We ran r2SCAN+rVV10 on the potassium barium bismuth oxide KBa$_{2}$BiO (P4/mmm) and found that its calculated band gap is 0.50 eV.

When the scandium aluminum oxide ScAlO$_{3}$ (R3c) is calculated with DFT-PBE, the calculated widest band gap in the vicinity of the Fermi level is 4.829 eV and the calculated HOMO-LUMO energy gap ΔE$_{HL}$ is 4.829 eV.

When rutile ZnF2 (P42/mnm) is calculated with HSE06@PBE, the calculated band gap is 6.08 eV. As measured, it has a band gap of 7.0 eV.

We ran DFT-r2SCAN on intermetallic Zr$_{5}$FeAl$_{2}$ (I4/mcm) and found that its density is 5.82 g/cm3, its energy relative to competing phases is 76 meV per atom, its cohesive energy is 5.30 eV per atom and its total density of states (TDOS) at E$_{F}$ is 0.85 per eV per atom.

We ran RPBE+D3 on the magnesium zinc oxide MgZn$_{2}$O$_{3}$ (I$\bar{4}$m2) (uniaxial strain ∥ [001]: +4.5%) and found that its hole effective mass (harmonic mean over directions) is 0.699 m0.

We ran DFT-PBEsol on ordered AlP$_{0.5}$As$_{0.5}$ (P3m1) (+2.4% (11$\bar{2}$0) biaxial strain) and found that its hole effective mass (harmonic mean over directions) is 0.301 m0, its strain energy is 12.00 meV per atom and its mean in-plane stress σ$_{∥}$ (positive = tensile) is 3.689 GPa.

When Cs2MnS2 (Ibam) is calculated with PBEsol+DMFT at 600 K, the magnetic-ion share of the DOS at whichever edge of that gap has the smaller share is 17 %.

When the indium gallium telluride In$_{2}$GaTe$_{3}$ (Immm) is calculated with MACE-MPA-0 (machine-learned potential), the E$_{form}$ is -0.29 eV per atom.

We ran DFT-HSE06 on the lithium thallium antimonide Li$_{2}$TlSb (Fm$\bar{3}$m) (remark: without LO-TO splitting) and found that its highest-frequency Γ mode without LO–TO splitting is 230 1/cm.

We ran r2SCAN+rVV10 on AgInTe2 (I-42d) and found that its magnetic moment is 0.00 Bohr magnetons per atom.

When the tungsten molybdenum carbide WMoC (I4$_{1}$md) is calculated with PET-OMat-S (machine-learned potential), the volume per atom is 12.6 A^3/atom.

When the thallium calcium iodide TlCaI$_{3}$ (R3c) is calculated with HSEsol, the calculated lowest direct bandgap is 4.50 eV, the density is 4.92 g/cm3 and the energy relative to competing phases is 32 meV per atom.

When the lutetium bismuth oxide LuBiO$_{3}$ (Pnma) is calculated with r2SCAN+rVV10, the calculated band gap is 2.39 eV.

We ran DFT-PBE on ZnCNi$_{3}$ (Pm$\bar{3}$m) and found that its volume per atom is 10.7 A^3/atom.

We ran PET-OMat-S (machine-learned potential) on CrB-type NbB ([010], [001] shear strain component = +1.12%) and found that its strain energy is 0.751 meV per atom and its shearing stress is 1.878 GPa.

We ran DFT-PBE on the rubidium titanium selenide Rb$_{2}$TiSe$_{3}$ (Cmcm) and found that its magnetic moment is 0.00 Bohr magnetons per atom.

When the potassium platinum selenide KPt$_{2}$Se$_{3}$ (R$\bar{3}$m) is calculated with DFT-r2SCAN, the volume per atom is 25.8 A^3/atom.

We ran DFT-r2SCAN on the copper gold aluminum telluride CuAuAl$_{2}$Te$_{4}$ (I$\bar{4}$2m) and found that its E$_{form}$ is -0.37 eV per atom.

When cubic AlAs (uniaxial strain ∥ [110]: +1.5%) is calculated with HSE06@PBE, the calculated minimum direct band gap is 2.661 eV. In the lab, unstrained AlAs (F-43m) shows a smallest direct gap of 3.13 eV (Γ point).

We ran r2SCAN+rVV10 on Pb$_{2}$CsIBr$_{4}$ (I4/mcm) and found that its volume per atom is 35.5 A^3/atom.

We ran DFT-PBEsol on cristobalite-type BPO$_{4}$ (external pressure of 1.5 GPa) (remark: doubtful) and found that its hole effective mass (harmonic mean over directions) is 2.362 m0.

When a (100)-oriented surface of gallium aluminum arsenide GaAl$_{2}$As$_{3}$ (I$\bar{4}$m2) (4.1 Å thick film) is calculated with DFT-PBE, the conduction band minimum below the vacuum level is 3.71 eV.

When Ga$_{3}$P$_{2}$As (P3m1) is calculated with DFT-PBEsol, the G$_{H}$ is 49.79 GPa, the Young's modulus (Voigt–Reuss–Hill average) is 123.6 GPa, the stiffness matrix element C11 is 154.7 GPa, the stiffness matrix element C12 is 47.01 GPa and the stiffness matrix element C13 is 37.28 GPa.

We ran DFT-r2SCAN on LaCuO$_{4}$B (P$\bar{6}$) and found that its density is 5.58 g/cm3, its energy relative to competing phases is 119 meV per atom and its cohesive energy is 6.11 eV per atom.

We ran DFT-r2SCAN on Tm$_{2}$O$_{2}$Se (P$\bar{3}$m1) and found that its density is 9.10 g/cm3 and its energy relative to competing phases is -80 meV per atom.

We ran GW (G₀W₀@r2SCAN) on the lithium cadmium selenide Li$_{2}$CdSe$_{2}$ (P$\bar{4}$m2) and found that its calculated band gap is 3.13 eV.

We ran DFT-PBEsol on Ga6N3P2As (P3m1) (+2.4% biaxial strain in the (0001) plane, other dimensions held) and found that its mean density of states in a window of roughly ±0.4 eV centred on E$_{F}$ is 0.080 states/eV per atom, its strain energy is 12.89 meV per atom and its mean in-plane stress σ$_{∥}$ (positive = tensile) is 5.251 GPa.

We ran GFN1-xTB (tight binding) on TiSi3C4 (P-4m2) (+2% biaxial strain in the (001) plane) (remark: doubtful) and found that its electron effective mass is 4.90 m0.

When zinc-blende MgSe (F$\bar{4}$3m) (gap: G0W0, wavelength: 589, thickness: 500) is calculated with r2SCAN+rVV10 with independent particles and G0W0's gap, the high-frequency dielectric constant ε$_{∞}$ in the independent-particle approximation is 3.97. In experiments on MgSe (rock salt, Fm-3m), the electronic permittivity is 5.9.

When AlB2-type TiB2 (P6/mmm) (-2.4% uniaxial strain along [1-100]) is calculated with DFT-PBE, the mean density of states in a window of roughly ±0.2 eV centred on E$_{F}$ is 0.122 states/eV per atom.

When the lanthanum platinum boride LaPt$_{2}$B (P6$_{2}$22) is calculated with DFT-PBE, the calculated band gap is 0.00 eV.

When AlSbI$_{5}$ (P$\bar{1}$) is calculated with r2SCAN+D4, the highest ¹²¹Sb NQR frequency is 145.1 MHz.